Simulation summary

Formula  Symmetry  Method  Result
Al4SbP3  P21  PBEsol  volume of the unit cell (16 atoms) 325.2 Å³
Ca15Bi32SnO64  C2/m  r2SCAN+rVV10  volume of the unit cell 3799 Å³; number of atoms in the cell 224
Pb₆Cu₂Sn₂Se₉  C2/m  r2SCAN  volume of the unit cell (38 atoms) 1026 Å³
RaBaH4  Pmc21  rev-vdW-DF2  volume of the unit cell (Z = 2) 229.6 Å³; volume per atom 19.13 Å³
MgB₂O₄ (magnesium metaborate)  I4/m  r2SCAN  volume of the unit cell (14 atoms) 131.4 Å³
BiNbTe₃Se  Pmn2₁  LDA  volume of the unit cell 349.3 Å³; number of formula units Z 2
NbRuSi  P-62m  mBEEF  volume of the unit cell (Z = 3) 129.7 Å³
AlCrGeO₆  P4₂nm  r2SCAN+U  volume of the unit cell (Z = 2) 164.9 Å³
ZnSb2  I4122  r2SCAN+rVV10  volume of the unit cell 327.1 Å³; number of atoms in the cell 12
Pd₂PSb₂Br  P2₁  r2SCAN  volume of the unit cell 257.1 Å³; number of formula units Z 2
spinel mercury chromium selenide  -  vdW-DF3-opt2  volume of the unit cell (56 atoms) 1258 Å³
Gd₂IrPt₃  R3̄m  r2SCAN  volume of the unit cell (hexagonal axes) 335.2 Å³; number of atoms in the cell 18
MoPd4  R-3m  r2SCAN  volume of the unit cell (hexagonal axes, 15 atoms) 224.6 Å³
InGa₂BAs₄  R3m  HISS  volume of the unit cell (hexagonal axes) 515.1 Å³; number of atoms in the cell 24; volume per atom 21.46 Å³
NaEuBO₃  C2/m  r2SCAN  volume of the unit cell 289.7 Å³; number of atoms in the cell 24
BiAt  C2/m  r2SCAN+rVV10  volume of the unit cell (Z = 8) 674.9 Å³
ZrNi₂Sn  P6₃/mmc  r2SCAN+rVV10  volume of the unit cell 125.5 Å³; number of atoms in the cell 8
ScAg₂  I4/mmm  r2SCAN  volume of the unit cell (6 atoms) 111.3 Å³
SnSi₇  Cmm2  GFN1-xTB (tight binding)  volume of the unit cell (16 atoms) 388.3 Å³
Ag₄Mg₅Al  P4/mmm  r2SCAN  volume of the unit cell 182.3 Å³; number of formula units Z 1
In₂GaN₂Sb  P3m1  LDA  volume of the unit cell 109.3 Å³; number of formula units Z 1
AlBiO4  Cmcm  SevenNet-l3i5 (machine-learned potential)  volume of the unit cell (Z = 4) 298.5 Å³; volume per atom 12.44 Å³
MgCd₃S₂Se₂  Fmm2  PET-OMAD-S (machine-learned potential)  volume of the unit cell (32 atoms) 826.3 Å³; volume per atom 25.82 Å³
MgTiRhTl  F4̄3m  PBEsol  volume of the unit cell (Z = 4) 267.1 Å³